orthorhombic AlFe$_2$YC [No. 63] was studied in DFT-r2SCAN, where its main component V$_{zz}$ of the EFG tensor at Y equals 4.53 ×10²¹ V/m², its asymmetry parameter of the electric field gradient at Y equals 0.00, its main component V$_{zz}$ of the EFG tensor at Fe equals 3.52 ×10²¹ V/m², its asymmetry parameter of the electric field gradient at Fe equals 0.78, its main component V$_{zz}$ of the EFG tensor at Al equals -2.29 ×10²¹ V/m² and its asymmetry parameter of the electric field gradient at Al equals 0.83. Within r2SCAN+U+rVV10, monoclinic cobalt(II) tetrachloroaluminate [No. 15] is found to have a largest phonon frequency in the Brillouin zone of 575 cm-1, a frequency of the uppermost LO branch as q → 0 of 575 cm-1, an average phonon frequency of 212 cm-1, a first-moment Debye temperature of 406 K, a widest phononic band gap of 87 cm-1 and a vibrational zero-point energy of 39.4 meV/atom. Within r2SCAN+rVV10, a random alloy of Cd0.25Mn0.75Se [F-43m] is found to have an energy of mixing of 5.2 meV/atom, an interaction parameter Ω of 0.055 eV per shared site and a ρ of 4.83 g/cm^3. Within DFT-r2SCAN, SrPtGe2Si [I4mm] is found to have a mean atomic volume of 19.8 Å^3/atom. rhombohedral Bi$_2$Pb$_3$Te$_2$Se$_4$ [No. 166] was studied in HSE06 with spin-orbit coupling, where its E$_g$ (HSE06+SOC) equals 0.35 eV, its signed inversion gap at the HSE06 level (positive if normal, negative if inverted) equals -0.36 eV and its topologically nontrivial band gap calculated with HSE06 equals 0.35 eV. Within DFT-r2SCAN, 99Ru Mössbauer spectroscopy of cubic Ga$_6$RuGd$_2$ [No. 225] is found to have a ruthenium isomer shift referenced to metallic ruthenium of -0.50 mm/s. Within DFT-r2SCAN, Ba2CuZnO2Se2 [P3m1] is found to have a largest phonon frequency in the Brillouin zone of 570 cm-1, an average phonon frequency of 175 cm-1, a first-moment Debye temperature of 336 K, a widest phononic band gap of 77 cm-1, a vibrational zero-point energy of 32.6 meV/atom and a gravimetric heat capacity at constant volume (298 K) of 0.310 J g⁻¹ K⁻¹. Ni2S [C2/c] was studied in DFT-r2SCAN, where its enthalpy of formation equals -0.26 eV per atom.